Calculated properties

compound & space group & system & theory & remark & only stable charge [e] \\
\hline
germanium-I & - & In–As defect pair (In$_{Ge}$–As$_{Ge}$) & HSE06 & shallow levels aren't counted & 0 \\
wurtzite aluminum nitride & - & Ga–Ga defect pair (Ga$_{Al}$–Ga$_{Al}$) & HSE06 & shallow levels aren't counted & 0 \\
wurtzite gallium nitride & - & Zn–Sn defect pair (Zn$_{Ga}$–Sn$_{Ga}$) & HSE06 & shallow levels aren't counted & 0 \\
molybdenite (molybdenum disulfide) & #194 & W–Se defect pair (W$_{Mo}$–Se$_{S}$) & HSE06 & shallow levels aren't counted & 0 \\